Computed values

formula & symmetry & case & functional & remark & result \\
\hline
MgMn2Fe2(PO4)4 & P1 & - & r2SCAN+U & - & O 2p orbital occupancy per atom 5.1; band center ε_2p − E$_{VBM}$ of occupied O states -4.65 eV \\
amorphous Ge24Sb6Se70 & - & - & a learned potential & - & ρ 4.096 g/cm3; atomic density (N) 30.825 atoms/nm³ \\
monoclinic KRhP$_4$O$_{12}$ & C2/m, monoclinic & - & r²SCAN & - & formation enthalpy -2.14 eV atom⁻¹ \\
rhombohedral Na$_4$BiIn$_3$O$_8$ (sodium bismuth indium oxide) & R$\bar{3}$m, rhombohedral & - & HSE & - & computed band gap 2.46 eV \\
I4/mmm In(101) on P4/mmm TiAl(110), fit 3 & - & - & r2SCAN+rVV10 & - & work per unit area to separate the interface into two free surfaces 1.99 J/m2; shortest interatomic distance across the interface 2.85 angstrom; contact potential difference (CPD) -0.176 eV \\
Ti2NbMn & P4/mmm & - & r²SCAN & metallic, and in good metals electrons carry most of the heat & bulk-to-shear modulus ratio 2.88; longitudinal speed of sound 5.93 km s⁻¹; transverse speed of sound 2.89 km s⁻¹; Debye-averaged speed of sound 3.24 km s⁻¹; T$_{Debye}$ 388 K; κ$_{ph}$,min 1.1 W/(m·K) \\
A-type Y2O3 & P-3m1 & at 600 K & r²SCAN & - & single-grain lattice thermal conductivity κ$_l$ (a axis, 100 nm grain) 2.7 W/(m·K); intragrain lattice thermal conductivity along b for a grain size of 100 nm 2.7 W/(m·K); κ$_L$ along c in a single 100 nm grain 2.5 W/(m·K) \\
Pd7AlGe2 & I4/mmm & - & r²SCAN & - & formation enthalpy -0.55 eV atom⁻¹ \\
triclinic Fe-Pt-Cu compound FePt$_3$Cu$_4$ & P$\bar{1}$, triclinic & - & PET-OMat-S (machine-learned potential) & - & mean atomic volume 13.5 Å³ per atom \\
monoclinic Y-Ir-Sn compound Y$_2$IrSn & P2$_1$/m, monoclinic & - & r²SCAN & - & lightness (L*) 74; CIE a* 2; CIELAB b* 6; chroma C* 7 \\
orthorhombic C$_5$H$_5$NO$_5$S & P2$_1$2$_1$2$_1$, orthorhombic & - & r2SCAN+rVV10 & - & mean atoms-in-molecules (AIM) basin volume for C 7.2 Å3; mean atoms-in-molecules (AIM) basin volume for H 5.5 Å3; mean atoms-in-molecules (AIM) basin volume for O 16.8 Å3; mean atoms-in-molecules (AIM) basin volume for N 12.8 Å3; mean atoms-in-molecules (AIM) basin volume for S 4.1 Å3 \\
triclinic C$_{17}$H$_{15}$NO$_3$ & P$\bar{1}$, triclinic & - & r2SCAN+rVV10 & - & principal EFG component V$_{zz}$ at the N site 4.31 ×10²¹ V/m²; EFG asymmetry parameter η at the N site 0.44; magnitude of C$_Q$(N) 2.13 MHz; frequency of the uppermost N NQR line 1.83 MHz \\
triclinic Ni$_{15}$O$_{28}$ (nickel oxide) & P1, triclinic & - & r2SCAN+U & - & first-order pressure coefficient of the electronic gap -50.4 meV/GPa; computed dE_g/d ln V 1.72 eV; slope of ln(magnetic moment) vs. ln(volume) -0.11; bulk modulus (K) 34.1 GPa \\
monoclinic Zr$_4$N$_5$ (zirconium nitride) & C2/m, monoclinic & - & r²SCAN & - & density of states within about 0.2 eV of the Fermi energy 0.211 states/eV per atom \\
rhombohedral Ir-Co compound Ir$_3$Co$_4$ & R3m, rhombohedral & Ru dopant on a Co site (Ru$_{\mathrm{Co}}$) (site 3 of 4), with 25% ruthenium & optB88-vdW & - & density of states within about 0.4 eV of the Fermi energy 1.246 states/eV per atom; spin polarization near the Fermi level -18.41 %; total magnetic moment per cell 4.419 Bohr magnetons; maximum local spin moment 1.519 Bohr magnetons \\
trigonal GeIBr & P$\bar{3}$m1, trigonal & 2:2 superlattice & HSE & - & computed band gap 2.84 eV \\